DFT results

We ran PET-OMAD-S (machine-learned potential) on VWBC [Pm, #6] (remark: doubtful: the cell and its end members may not have kept one structure) and found that its excess enthalpy over a mechanical mixture of Amm2 VWB₂ and Amm2 VWC₂ is 178.0 meV atom⁻¹.